Computed values

cubic Ba$_{4}$Ag (Pm-3m, #221) | r2SCAN meta-GGA | optical dielectric constant (real part, 633 nm) -6.7 | ε″(633 nm) 5.3
CaAlGaPo4 (I222) | PET-MAD-S 1.6+D3(BJ) (machine-learned potential) | frequency of the lowest Γ-point optical mode (negative values denote imaginary frequencies) 40.71 1/cm
orthorhombic CuCoSiS$_{4}$ (Imma, #74) | r2SCAN meta-GGA | mean Bader basin volume V$_{Bader}$ of Cu 13.3 Å3 | mean Bader basin volume V$_{Bader}$ of Co 9.2 Å3 | mean Bader basin volume V$_{Bader}$ of Si 5.6 Å3 | mean Bader basin volume V$_{Bader}$ of S 20.2 Å3
Na2HgZrSe4 (P2/m) | r²SCAN+rVV10 | energy above the convex hull 72 meV/atom | cohesive energy of the solid 3.62 eV atom⁻¹ | density 5.65 g/cm³ | energy of formation including the spin-orbit interaction -1.148 eV atom⁻¹